Simulation summary

[r²SCAN+U] Sr4NbVO8 (Cmmm): magnetization M = 0.00 Bohr magnetons per atom
[M05-2X] RbGdTe2 (R-3m), fixed RbCeTe2 cell: magnetization M = 1.75 Bohr magnetons per atom
[r2SCAN meta-GGA] Li2AgZnF8 (Cmmm): magnetization M = 0.12 Bohr magnetons per atom
[DFT (PBEsol)] Pd3BeZn2 (P4/mmm): magnetization M = 0.00 Bohr magnetons per atom